Simulation summary

Compound & Symmetry & Theory & Result \\
\hline
CaCsAs & P4/nmm & DFT (PBE) & volume of the unit cell 226.9 Å³; number of formula units Z 2; volume per atom 37.82 Å³ \\
CuGaInO4 & R3m & DFT (r2SCAN) & volume of the unit cell (hexagonal axes, 21 atoms) 242.3 Å³; volume per atom 11.54 Å³ \\
MoTiSi & Pnma & DFT (r2SCAN) & volume of the unit cell 181.6 Å³; number of formula units Z 4 \\
BeZnS2 & R3m & r2SCAN+rVV10 & volume of the unit cell (hexagonal axes) 202.0 Å³; number of atoms in the cell 12 \\
AlGaPt2Mg4 & P-6m2 & DFT (r2SCAN) & volume of the unit cell 141.6 Å³; number of formula units Z 1; volume per atom 17.70 Å³ \\
Al2In2PAsSb2 & Cm & DFT (r2SCAN) & volume of the unit cell 448.2 Å³; number of atoms in the cell 16; volume per atom 28.01 Å³ \\
Ba3MgO & Pm-3m & hybrid DFT (HSE06) & volume of the unit cell 175.7 Å³; number of atoms in the cell 5 \\
AlZn2AuLa & Imm2 & DFT (r2SCAN) & volume of the unit cell (Z = 2) 202.6 Å³ \\
Al8Re5 & I4/mmm & DFT (r2SCAN) & volume of the unit cell 371.3 Å³; number of atoms in the cell 26 \\
Al3B2P5 & R3m & DFT (r2SCAN) & volume of the unit cell (hexagonal axes) 510.1 Å³; number of formula units Z 3 \\
SrCs2Te2 & Ibam & hybrid DFT (HSE06) & volume of the unit cell (Z = 4) 1095 Å³ \\
Tb2SeS & I41/amd & DFT (r2SCAN) & volume of the unit cell 361.8 Å³; number of formula units Z 4 \\